Computed values

formula; symmetry; method; cell volume per atom [Å³ per atom]
tetragonal KVCl₂F; P4/mmm, No. 123; r2SCAN+U; 21